Computed values

According to PBE+U, Mn9O16V3 [C2] (remark: another spin order may be lower) has a total magnetic moment of 2.18 μB/formula unit.

According to r²SCAN+rVV10, BaU2Te5 [I4/mcm] has a total magnetic moment of 0.00 μB per formula unit.

At the r2SCAN meta-GGA level, BaFe2Se3 [Pnma] (remark: in its own antiferromagnetic order) shows a net moment of 0.00 μB/formula unit.

At the HSE06+D3 level, PbSb2Te4 [R-3m] shows a magnetic moment of 0.00 μB/formula unit.

At the optB86b-vdW level, Fe2P4RhRu [Pm] shows a total magnetic moment of 0.12 μB per formula unit.

At the r²SCAN+U level, Ca2MnO6V [P2_1/m] shows a net magnetic moment of 0.00 μB/formula unit.

At the DFT (PBEsol) level, C2Fe4SeSn [P-6m2] (remark: another spin order may be lower) shows a magnetic moment per formula unit of 3.76 μB.

According to r²SCANh, N2PoZr2 [P4_2/nmc] has a total magnetic moment per formula unit of 0.00 Bohr magnetons.

At the r2SCAN meta-GGA level, Fe3Se8 [R-3] (remark: the magnetic order is undecided) shows a total spin moment of 3.03 μB per formula unit.

At the B3LYP level, Au31S16Tl [R-3m] shows a magnetic moment per formula unit of 0.00 μB.

At the DFT (PBE) level, B6GdV2 [Immm] shows a total magnetic moment per formula unit of 6.68 Bohr magnetons.

At the r²SCAN+rVV10 level, HgS4SiTl2 [I-42m] shows a magnetic moment per formula unit of 0.00 μB.

According to r2SCAN meta-GGA, MoO6VZn2 [R3] has a total spin moment per formula unit of 3.0 μB.

At the r²SCAN+U level, CoO6WZn2 [R3] shows a net magnetic moment of 0.00 μB per formula unit.

At the r²SCAN+rVV10 level, elpasolite dipotassium sodium hexafluoroaluminate shows a total magnetization of 0.00 μB per formula unit.

At the r²SCAN+rVV10 level, LiTe3YZn [Cmc2_1] shows a total spin moment per formula unit of 0.00 μB.

At the r2SCAN meta-GGA level, As4Fe2HfPd2Zr2 [Pm] shows a total magnetization of 4.15 μB per formula unit.

At the r2SCAN meta-GGA level, Ag2BrCl3 [R-3m] shows a magnetic moment of 0.00 μB per formula unit.

At the r2SCAN meta-GGA level, Co3Ti [R-3m] (remark: doubtful) shows a total spin moment per formula unit of 3.00 μB.

At the r²SCAN+rVV10 level, AgCaLuTe3 [Pnma] shows a magnetic moment per formula unit of 0.00 μB.

According to r²SCAN+rVV10, KN2Sb [I-42d] has a total spin moment of 0.00 μB/formula unit.

According to r2SCAN meta-GGA, SrCa3Y2Hf8Cu3Te6 [I4/mmm] has a magnetic moment of 0.00 μB per formula unit.

At the r²SCAN+U level, Br8Na2PuSr [P2/m] shows a total spin moment of 4.00 μB per formula unit.

At the DFT-LDA level, CoFe2Mn [P4/mmm] (remark: other calculations of this phase find no net moment) shows a magnetic moment of 6.77 μB/formula unit.